DFT results

With r2SCAN+U, we obtain for β-Ni2As2O7 (space group C2/m) a volume of the unit cell of 255.6 Å³ and a number of formula units Z of 2. Calculations on Ru2CoAgAl4 (space group R-3m) with rSCAN yield a conventional cell volume (hexagonal axes, 24 atoms) of 319.1 Å³ and a volume per atom of 13.29 Å³. With MACE-MPA-0 (machine-learned potential), we obtain for YMg5 (space group P6/mmm) a volume of the unit cell of 152.6 Å³ and a number of atoms in the cell of 6. Calculations on gallium tantalate (space group Immm) with SevenNet-0 (machine-learned potential) yield a volume of the unit cell of 541.7 Å³ and a number of formula units Z of 8.